| Crystal | Space group | Case | measured | Theory | Remark | Result |
|---|---|---|---|---|---|---|
| thallium nickel plutonium oxide (Tl2NiPu3O12) | P-1, #2 | - | - | r2SCAN+U | - | mean Bader basin volume (Tl) 34.7 Å³; mean Bader basin volume (Ni) 8.4 Å³; mean Bader basin volume (Pu) 13.6 Å³; mean Bader basin volume (O) 15.2 Å³ |
| tantalum iron arsenide (TaFeAs) | Pnma, #62 | - | - | r2SCAN | - | field gradient Vzz (As) -2.13 ×10²¹ V/m²; field gradient's asymmetry (As) 0.93; quadrupole coupling size (As) 16.0 MHz; highest NQR line (As) 9.07 MHz |
| Ba2Pd4In5 | Fmmm | - | - | r2SCAN | - | states at the Fermi level 0.49 per eV per atom |
| rhodium aluminum arsenide (Rh5Al2As) | Pbam, #55 | (201) surface plane | - | r2SCAN | - | surface energy 1.89 J/m2 |
| Ho2S3 | Pnma | at 600 K | - | r2SCAN | - | frequency below which heat is carried (50%) 51 cm-1; frequency below which heat is carried (90%) 120 cm-1 |
| Im-3m Fe(100) on Fm-3m NiO(100) | - | - | - | r2SCAN+rVV10 with HSE06 band edges | this method failed a lab check: a barrier's change between two metals on one substrate | electron barrier 2.12 eV; hole barrier 2.51 eV |
| hcp Re | P63/mmc | - | bulk modulus = 360 GPa (298 K) | revPBE+D3 | - | bulk modulus 392 GPa |
| strontium cobalt fluoride (Sr2CoF6) | P21/c, #14 | - | - | HSE06 | - | computed least direct gap 5.08 eV |
| intermetallic La4CoCu | P21/m, #11 | - | - | r2SCAN | - | elastic constant (C46) -0.5 GPa |
| MgO | Fm-3m | Ti on Mg's site next to a vacancy of O | - | PBE0 | - | binding energy (positive if they attract) (Ti_Mg(+2) + v_O(+1) → Ti_Mg–v_O(+3)) -0.94 eV; binding energy (positive if they attract) (Ti_Mg(+1) + v_O(+1) → Ti_Mg–v_O(+2)) -0.37 eV; binding energy (positive if they attract) (Ti_Mg(+1) + v_O(0) → Ti_Mg–v_O(+1)) 0.25 eV; binding energy (positive if they attract) (Ti_Mg(0) + v_O(0) → Ti_Mg–v_O(0)) 0.59 eV |
| NaOsBr6 | R-3m | at 1 GPa | - | PBEsol | - | volume 31.3 Å³/atom |
| yttrium rhodium iridium boride (Y2RhIr4B4) | Fmmm, #69 | - | - | r2SCAN | - | field gradient Vzz (Y) -6.74 ×10²¹ V/m²; field gradient's asymmetry (Y) 0.98; field gradient's asymmetry (Rh) 0.95; field gradient Vzz (B) 0.87 ×10²¹ V/m²; field gradient's asymmetry (B) 0.61 |
| Lu2CBr2 | R-3m | - | - | r2SCAN+rVV10 | - | nearest neighbours (Lu–C) 2.46 Å; nearest neighbours (Lu–Br) 2.83 Å |
| C15 YFe2 | Fd-3m, #227 | - | - | PBEsol | - | electron phonon coupling lambda (carriers by spin, minority) 0.32; transport electron phonon coupling (carriers by spin, minority) 0.32 |
| Ca2TeBr2 | P-3m1 | - | - | r2SCAN+rVV10 shifted to the HSE06 gap | - | onset of direct absorption at 1 per μm 4.08 eV; computed onset above band gap 0.68 eV; onset of direct absorption at 10 per μm 4.15 eV; direct absorption at 589 nm 0.00 per μm; efficiency of an ideal solar cell 0.5 μm thick by direct absorption 0.0 % |
| Mg8Ti2CO9 | R-3m, #166 | - | - | r2SCAN | - | shear modulus 136 GPa; Young's modulus 326 GPa |
| BaFe4InO7 | P21 | (001) surface, ending in Fe over O | - | r2SCAN+U | - | moment within spheres of topmost atoms (Fe) 3.17 μB |
| Ta2Pd | I4/mmm | - | - | BEEF-vdW | without LO-TO splitting | highest zone-center phonon frequency 167 cm-1 |
| La2SiO4Se | Pbcm, #57 | Zr_{La} center, site 4d at 0.38 0.54 0.25 | - | r2SCAN with HSE06 band edges | - | zero phonon line (hole capture at charge 0) 2.01 eV; relaxation energy (hole capture at charge 0) 0.72 eV; mean phonon energy (hole capture at charge 0) 46 meV; lower bound on the Huang Rhys factor (hole capture at charge 0) 15.7; classical barrier to nonradiative capture (hole capture at charge 0) 0.57 eV; emission peak if radiative (hole capture at charge 0) 1.28 eV |
| intermetallic YZnSn | P63/mmc, #194 | - | - | r2SCAN | - | absorption of a small sphere in water (400 to 700 nm) 12 μm²/μm³; absorption of a small sphere in water (700 to 1350 nm) 2.8 μm²/μm³ |
| alarsite (AlAsO4) | - | N_{O} center, site 6c at 0.12 0.71 0.79, in the growth that favours it most | - | r2SCAN with HSE06 band edges | - | formation energy with Fermi level in mid gap 4.24 eV |
| Pd3Bi4 | C2/m | - | - | r2SCAN | - | reflectance (450 nm) 59 %; reflectance (550 nm) 68 %; reflectance (633 nm) 68 %; reflectance (650 nm) 69 % |
| magnesium zinc oxide (MgZn2O3) | Imm2, #44 | Li_{Zn} center | - | r2SCAN with HSE06 band edges | further charges may be stable | zero phonon line (electron capture at charge 0) 2.27 eV; relaxation energy (electron capture at charge 0) 0.81 eV; mean phonon energy (electron capture at charge 0) 52 meV; lower bound on the Huang Rhys factor (electron capture at charge 0) 15.6; classical barrier to nonradiative capture (electron capture at charge 0) 0.67 eV; emission peak if radiative (electron capture at charge 0) 1.47 eV |
| cesium potassium gallium fluoride (Cs2KGaF6) | Fm-3m, #225 | - | - | HSE06 | - | computed band gap 8.67 eV |
| C10H12MnN2O6 | C2/c, #15 | - | - | r2SCAN+rVV10 | - | quadrupole coupling size (Mn) 9.96 MHz; highest NQR line (Mn) 2.99 MHz |
| intermetallic EuAu3In3 | Pmmn, #59 | - | - | r2SCAN | - | mean Bader basin volume (Eu) 21.5 Å³; mean Bader basin volume (Au) 26.1 Å³; mean Bader basin volume (In) 20.6 Å³ |
| rubidium yttrium plutonium sulfide (Rb3Y3PuS8) | R-3m, #166 | - | - | r2SCAN+rVV10 shifted to the HSE06 gap | - | refractive index at long wavelengths 2.13; electronic permittivity 4.54; refractive index at 589 nm 2.30; birefringence at long wavelengths 0.178; birefringence at 589 nm 0.316; onset of direct absorption at 1 per μm 2.20 eV |
| K3Pr(PO4)2 | P21/m, #11 | - | - | r2SCAN | has imaginary modes; without LO-TO splitting | highest zone-center phonon frequency 1102 cm-1 |
| a-SiO2/largely crystalline HfO2 stack with a dipole layer of 50% In/50% Th oxide | - | - | - | r2SCAN with HSE06's opening | a learned potential made the glass | computed slab gap 4.358 eV |
| Sb2OSeS | C2/m, #12 | - | - | HSE06 + SOC | - | undoped conductivity over relaxation time (best conducting, 900 K) 0.0022 ×10¹⁸ per Ω m s; undoped conductivity over relaxation time (second, 900 K) 0.00031 ×10¹⁸ per Ω m s; undoped conductivity over relaxation time (third, 900 K) 0.00022 ×10¹⁸ per Ω m s |
| Li2SnGeSe4 | Cm, #8 | - | - | BEEF-vdW | - | volume 25.9 Å³/atom |
| potassium lithium neptunium telluride (K3LiNp2Te6) | C2/m, #12 | - | - | r2SCAN+rVV10 | - | field gradient Vzz (Li) 0.01 ×10²¹ V/m²; field gradient's asymmetry (Li) 0.31; quadrupole coupling size (Li) 0.0096 MHz; highest NQR line (Li) 0.0049 MHz |